DFT results

## Y2NiGa3 [Pmm2, orthorhombic]
DFT-r2SCAN results
volume of the unit cell (Z = 1): 116.8 Å³

## K2PdF3Cl [Amm2, orthorhombic]
DFT-PBEsol results
conventional cell volume (14 atoms): 274.4 Å³

## AlIn2GaAsP3 [Cm]
DFT-PBEsol results
unit-cell volume (16 atoms): 373.3 Å³
volume per atom: 23.33 Å³

## Li6USe6 [R-3m]
r²SCAN+rVV10 results
conventional cell volume (hexagonal axes): 970.3 Å³
number of formula units Z: 3
volume per atom: 24.88 Å³

## Ca2Pd9Sn3 [Cmcm, orthorhombic]
DFT-r2SCAN results
volume of the unit cell: 1027 Å³
number of atoms in the cell: 56
volume per atom: 18.34 Å³

## Ga3Te2 [C2/m, monoclinic]
DFT (LDA) results
volume of the conventional unit cell (10 atoms): 236.0 Å³

## Mo4ZnGaC2 [P-6m2, hexagonal]
DFT-r2SCAN results
unit cell volume (8 atoms): 105.5 Å³
volume per atom: 13.19 Å³

## InB3As2Sb2 [C2, monoclinic]
DFT-PBEsol results
volume of the unit cell (Z = 2): 300.5 Å³

## Ta2CrFe [Pm-3m, cubic]
PET-OMat-S (machine-learned potential) results
unit cell volume (16 atoms): 232.0 Å³

## Ba7Cu2Bi [P4bm]
r²SCAN+rVV10 results
unit cell volume: 909.8 Å³
number of formula units Z: 2
volume per atom: 45.49 Å³

## Y2Pt4In3 [P-3m1, trigonal]
DFT-r2SCAN results
unit-cell volume: 184.6 Å³
number of formula units Z: 1

## chalcopyrite AgInS2
HSE06+D3 results
cell volume (Z = 4): 379.7 Å³

## CdSiP2 [P-4m2, tetragonal]
DFT-PBEsol results
cell volume (4 atoms): 83.95 Å³

## TiP [P63/mmc, hexagonal]
DFT-r2SCAN results
cell volume: 123.8 Å³
number of formula units Z: 4

## BiTi2O6 [C2/c, monoclinic]
r²SCAN+rVV10 results
unit cell volume: 884.2 Å³
number of formula units Z: 8

## Sc5Te3 [P63/mcm, hexagonal]
r²SCAN+rVV10 results
cell volume (Z = 2): 359.4 Å³
volume per atom: 22.46 Å³

## Sc2Hf3Ir3Cu2Sn2Sb3 [Imm2, orthorhombic]
DFT-r2SCAN results
unit cell volume: 614.4 Å³
number of atoms in the cell: 30

## KPt(CN)3 [C2, monoclinic]
DFT-r2SCAN results
cell volume (16 atoms): 313.3 Å³

## SrAgScSe2S [Cmcm, orthorhombic]
DFT-r2SCAN results
volume of the unit cell (24 atoms): 553.9 Å³
volume per atom: 23.08 Å³

## TaNbCo2 [P21/m, monoclinic]
DFT-PBEsol results
cell volume V: 111.0 Å³
number of formula units Z: 2
volume per atom: 13.87 Å³

## LuCoSi [P4/nmm]
SOGGA results
volume of the conventional unit cell: 94.60 Å³
number of atoms in the cell: 6

## ordered CaSe0.8Te0.2 [I4/m, tetragonal]
r²SCAN+rVV10 results
cell volume (20 atoms): 540.5 Å³

## TiZr2MoB8 [Pmmm, orthorhombic]
PET-OMat-S (machine-learned potential) results
volume of the unit cell: 113.3 Å³
number of atoms in the cell: 12

## theta-Fe4Al13 [C2/m, monoclinic]
DFT (LDA) results
unit cell volume (102 atoms): 1393 Å³

## Ti2CoCu [P3m1, trigonal]
DFT-r2SCAN results
unit cell volume (12 atoms): 166.6 Å³

## CeTm2O4 [C2/m]
r²SCAN+U results
conventional cell volume (Z = 4): 428.1 Å³

## AgCu3OS [R3m, rhombohedral]
DFT-PBE results
volume of the unit cell (hexagonal axes, 18 atoms): 310.0 Å³

## PbSi4C [Imm2]
HISS results
volume of the conventional unit cell (12 atoms): 225.9 Å³

## ordered Cs0.5Rb0.5GaS2 [C2, monoclinic]
DFT-r2SCAN results
cell volume (16 atoms): 484.3 Å³
volume per atom: 30.27 Å³

## Cs2MgI4 [I4/mmm, tetragonal]
PET-OMAD-S (machine-learned potential) results
volume of the conventional unit cell (14 atoms): 622.0 Å³
volume per atom: 44.43 Å³

## PbGeF6 [R-3, rhombohedral]
DFT-r2SCAN results
cell volume V (hexagonal axes, 24 atoms): 355.0 Å³

## NaBeF3 [Pbcm, orthorhombic]
r²SCAN+rVV10 results
volume of the unit cell: 203.8 Å³
number of formula units Z: 4